Crystal; Symmetry; Functional; Result
GaNiFe₂N; P4/mmm, No. 123; r²SCAN; "number of 4p electrons per gallium atom in filled states 2.5; gallium 4p band centre (filled states only, Fermi level at zero) -4.06 eV; number of 2p electrons per nitrogen atom in filled states 4.3; nitrogen 2p band centre (filled states only, Fermi level at zero) -7.21 eV"
ThCu₂Ba₂Te₅; C2/m, No. 12; r2SCAN+rVV10; "number of 5p electrons per barium atom in filled states 6.0; centre of gravity of the occupied Ba 5p states with respect to the top of the valence band -13.55 eV; number of 3d electrons per copper atom in filled states 9.8; centre of gravity of the occupied Cu 3d states with respect to the top of the valence band -2.27 eV; number of 6d electrons per thorium atom in filled states 2.6; number of 5f electrons per thorium atom in filled states 0.6"
Pb₃NiY₅; P6₃/mcm, No. 193; r²SCAN; "number of 6p electrons per lead atom in filled states 3.2; lead 6p band centre (filled states only, Fermi level at zero) -2.16 eV"
Au₂RhCa₃; Pnma, No. 62; r²SCAN; "number of 4d electrons per rhodium atom in filled states 9.0; rhodium 4d band centre (filled states only, Fermi level at zero) -1.71 eV; number of 5d electrons per gold atom in filled states 9.8; gold 5d band centre (filled states only, Fermi level at zero) -4.74 eV"
SnIn₃I₅; P2₁/c, No. 14; r2SCAN+rVV10; "number of 5s electrons per indium atom in filled states 1.9; centre of gravity of the occupied In 5s states with respect to the top of the valence band -2.94 eV; number of 5p electrons per indium atom in filled states 1.1; number of 5s electrons per tin atom in filled states 2.0; centre of gravity of the occupied Sn 5s states with respect to the top of the valence band -5.65 eV; number of 5p electrons per tin atom in filled states 1.7"
RuMnLaC₂; I4̄m2, No. 119; r²SCAN; "number of 5d electrons per lanthanum atom in filled states 2.0; lanthanum 5d band centre (filled states only, Fermi level at zero) -3.08 eV; number of 4f electrons per lanthanum atom in filled states 0.2; lanthanum 4f band centre (filled states only, Fermi level at zero) -2.05 eV; number of 3d electrons per manganese atom in filled states 5.6; manganese 3d band centre (filled states only, Fermi level at zero) -3.07 eV"
SnPd₄Mn; C2/m, No. 12; r²SCAN; "number of 3d electrons per manganese atom in filled states 5.4; manganese 3d band centre (filled states only, Fermi level at zero) -3.34 eV; number of 4d electrons per palladium atom in filled states 9.4; palladium 4d band centre (filled states only, Fermi level at zero) -2.92 eV; number of 5s electrons per tin atom in filled states 1.3; tin 5s band centre (filled states only, Fermi level at zero) -8.40 eV"
BiSn₂Pt₃; Cmcm, No. 63; r²SCAN; "number of 5d electrons per platinum atom in filled states 9.0; platinum 5d band centre (filled states only, Fermi level at zero) -3.72 eV; number of 5s electrons per tin atom in filled states 1.5; tin 5s band centre (filled states only, Fermi level at zero) -7.82 eV; number of 5p electrons per tin atom in filled states 2.5; tin 5p band centre (filled states only, Fermi level at zero) -3.89 eV"
C15H13Br3N2O3; P-1; r2SCAN+rVV10; "number of 2p electrons per carbon atom in filled states 2.7; centre of gravity of the occupied C 2p states with respect to the top of the valence band -5.27 eV; number of 1s electrons per hydrogen atom in filled states 0.6; centre of gravity of the occupied H 1s states with respect to the top of the valence band -6.15 eV; number of 2p electrons per oxygen atom in filled states 4.6; centre of gravity of the occupied O 2p states with respect to the top of the valence band -4.23 eV"
Li2TlIO6; R3; r²SCAN; "number of 6s electrons per thallium atom in filled states 0.7; centre of gravity of the occupied Tl 6s states with respect to the top of the valence band -5.41 eV; number of 6p electrons per thallium atom in filled states 0.7; centre of gravity of the occupied Tl 6p states with respect to the top of the valence band -3.69 eV; number of 5p electrons per iodine atom in filled states 1.5; centre of gravity of the occupied I 5p states with respect to the top of the valence band -5.89 eV"
Ba2CuGa5; Cmcm; r²SCAN; "number of 4p electrons per gallium atom in filled states 2.4; gallium 4p band centre (filled states only, Fermi level at zero) -2.50 eV"
C₁₆H₁₇NO₃; P1̄, No. 2; r2SCAN+rVV10; "number of 2p electrons per carbon atom in filled states 2.8; centre of gravity of the occupied C 2p states with respect to the top of the valence band -4.74 eV; number of 1s electrons per hydrogen atom in filled states 0.7; centre of gravity of the occupied H 1s states with respect to the top of the valence band -5.04 eV; number of 2p electrons per oxygen atom in filled states 4.5; centre of gravity of the occupied O 2p states with respect to the top of the valence band -3.51 eV"
Pd₇Nb; I4/mmm, No. 139; r²SCAN; "number of 4d electrons per niobium atom in filled states 3.9; niobium 4d band centre (filled states only, Fermi level at zero) -3.53 eV; number of 4d electrons per palladium atom in filled states 9.3; palladium 4d band centre (filled states only, Fermi level at zero) -2.96 eV"
LiPd2S3; R-3m; r2SCAN+rVV10; "number of 4d electrons per palladium atom in filled states 8.8; centre of gravity of the occupied Pd 4d states with respect to the top of the valence band -3.01 eV; number of 3p electrons per sulfur atom in filled states 4.6; centre of gravity of the occupied S 3p states with respect to the top of the valence band -3.11 eV"
Zn₂AuCu₂PtTi₂; P4̄m2, No. 115; r²SCAN; "number of 5d electrons per gold atom in filled states 9.6; gold 5d band centre (filled states only, Fermi level at zero) -5.59 eV; number of 3d electrons per zinc atom in filled states 10; zinc 3d band centre (filled states only, Fermi level at zero) -7.46 eV"
InCuLa₂Se₅; Pnma, No. 62; r²SCAN; "number of 5d electrons per lanthanum atom in filled states 1.8; number of 4f electrons per lanthanum atom in filled states 0.2; centre of gravity of the occupied La 4f states with respect to the top of the valence band -1.80 eV; number of 3d electrons per copper atom in filled states 9.7; centre of gravity of the occupied Cu 3d states with respect to the top of the valence band -1.99 eV; number of 5s electrons per indium atom in filled states 1.0"
Mg2CrNb2O8; C2/c; r2SCAN+U; "number of 3d electrons per chromium atom in filled states 4.3; centre of gravity of the occupied Cr 3d states with respect to the top of the valence band -2.39 eV; number of 4d electrons per niobium atom in filled states 2.6; centre of gravity of the occupied Nb 4d states with respect to the top of the valence band -6.56 eV; number of 2p electrons per oxygen atom in filled states 5.0; centre of gravity of the occupied O 2p states with respect to the top of the valence band -5.28 eV"
CaMg14MnO16; Pmmm; r2SCAN+U; "number of 3d electrons per manganese atom in filled states 5.2; centre of gravity of the occupied Mn 3d states with respect to the top of the valence band -2.78 eV; number of 2p electrons per oxygen atom in filled states 5.5; centre of gravity of the occupied O 2p states with respect to the top of the valence band -4.25 eV"
GaCo₂La₆; Immm, No. 71; r²SCAN; "number of 4s electrons per gallium atom in filled states 1.2; gallium 4s band centre (filled states only, Fermi level at zero) -5.88 eV; number of 4p electrons per gallium atom in filled states 2.1; gallium 4p band centre (filled states only, Fermi level at zero) -1.38 eV"
IrLa₅S₄; I4/mmm, No. 139; r2SCAN+rVV10; "number of 5d electrons per lanthanum atom in filled states 2.0; number of 4f electrons per lanthanum atom in filled states 0.2; lanthanum 4f band centre (filled states only, Fermi level at zero) -2.51 eV; number of 5d electrons per iridium atom in filled states 8.0; iridium 5d band centre (filled states only, Fermi level at zero) -2.61 eV; number of 3p electrons per sulfur atom in filled states 4.5"
UCu₂K₂Se₄; C2/m, No. 12; r2SCAN+rVV10; "number of 3p electrons per potassium atom in filled states 6.0; centre of gravity of the occupied K 3p states with respect to the top of the valence band -14.68 eV; number of 3d electrons per copper atom in filled states 9.8; centre of gravity of the occupied Cu 3d states with respect to the top of the valence band -2.38 eV; number of 6d electrons per uranium atom in filled states 2.5; number of 5f electrons per uranium atom in filled states 2.9"
RuMgLaBaO₆; I4̄, No. 82; r²SCAN; "number of 5p electrons per barium atom in filled states 5.9; centre of gravity of the occupied Ba 5p states with respect to the top of the valence band -10.57 eV; number of 5d electrons per lanthanum atom in filled states 1.2; centre of gravity of the occupied La 5d states with respect to the top of the valence band -3.16 eV; number of 4f electrons per lanthanum atom in filled states 0.2; centre of gravity of the occupied La 4f states with respect to the top of the valence band -2.28 eV"
Pb₂TiO₇Se₂ClF; P2₁, No. 4; r²SCAN; "number of 2p electrons per fluorine atom in filled states 5.6; centre of gravity of the occupied F 2p states with respect to the top of the valence band -3.53 eV"
ZnCu₂La₃; Cmmm, No. 65; r²SCAN; "number of 5d electrons per lanthanum atom in filled states 2.5; lanthanum 5d band centre (filled states only, Fermi level at zero) -1.78 eV; number of 4f electrons per lanthanum atom in filled states 0.2; lanthanum 4f band centre (filled states only, Fermi level at zero) -1.26 eV; number of 3d electrons per copper atom in filled states 9.7; copper 3d band centre (filled states only, Fermi level at zero) -3.02 eV"
AlGaAu₂Y; P4/nmm, No. 129; r²SCAN; "number of 4d electrons per yttrium atom in filled states 2.0; yttrium 4d band centre (filled states only, Fermi level at zero) -2.34 eV; number of 5d electrons per gold atom in filled states 9.5; gold 5d band centre (filled states only, Fermi level at zero) -5.56 eV; number of 4s electrons per gallium atom in filled states 1.2; gallium 4s band centre (filled states only, Fermi level at zero) -6.87 eV"
CaPd2GeSi; P4/nmm; r²SCAN; "number of 4d electrons per palladium atom in filled states 9.3; palladium 4d band centre (filled states only, Fermi level at zero) -3.90 eV; number of 4s electrons per germanium atom in filled states 1.5; germanium 4s band centre (filled states only, Fermi level at zero) -8.59 eV; number of 4p electrons per germanium atom in filled states 2.9; germanium 4p band centre (filled states only, Fermi level at zero) -3.31 eV"
CuBaGe₂; R3̄m, No. 166; r²SCAN; "number of 4p electrons per germanium atom in filled states 3.2; germanium 4p band centre (filled states only, Fermi level at zero) -3.16 eV"
CrPm₆Si₂S₁₄; P1, No. 1; r²SCAN; "number of 5d electrons per promethium atom in filled states 1.8; number of 3d electrons per chromium atom in filled states 4.7; centre of gravity of the occupied Cr 3d states with respect to the top of the valence band -2.27 eV; number of 3p electrons per silicon atom in filled states 2.2; number of 3p electrons per sulfur atom in filled states 4.7; centre of gravity of the occupied S 3p states with respect to the top of the valence band -3.90 eV"
Ti₂Ge; P4/nmm, No. 129; r²SCAN; "number of 3d electrons per titanium atom in filled states 2.9; titanium 3d band centre (filled states only, Fermi level at zero) -1.58 eV; number of 4s electrons per germanium atom in filled states 1.4; germanium 4s band centre (filled states only, Fermi level at zero) -9.10 eV; number of 4p electrons per germanium atom in filled states 3.3; germanium 4p band centre (filled states only, Fermi level at zero) -2.98 eV"
La2NbRh3As4; P-4m2; r²SCAN; "number of 5d electrons per lanthanum atom in filled states 2.1; lanthanum 5d band centre (filled states only, Fermi level at zero) -2.80 eV; number of 4f electrons per lanthanum atom in filled states 0.2; lanthanum 4f band centre (filled states only, Fermi level at zero) -1.85 eV; number of 4d electrons per niobium atom in filled states 4.3; niobium 4d band centre (filled states only, Fermi level at zero) -2.27 eV"
PuK₂RbF₆; P2₁/c, No. 14; r2SCAN+U; "number of 5f electrons per plutonium atom in filled states 5.2; centre of gravity of the occupied Pu 5f states with respect to the top of the valence band -0.50 eV; number of 2p electrons per fluorine atom in filled states 5.6; centre of gravity of the occupied F 2p states with respect to the top of the valence band -5.12 eV"
Cd4Te3Se; R3m; r2SCAN+rVV10; "number of 4p electrons per selenium atom in filled states 5.2; centre of gravity of the occupied Se 4p states with respect to the top of the valence band -2.45 eV"